triclinic K2TlAsF6 [P1, no. 1] | r2SCAN meta-GGA | electron effective mass: 1.10 m_e